AlV3Ti2 (Amm2) was studied in PET-MAD-S 1.6 (machine-learned potential), where its volume of the unit cell (Z = 2) equals 179.2 Å³.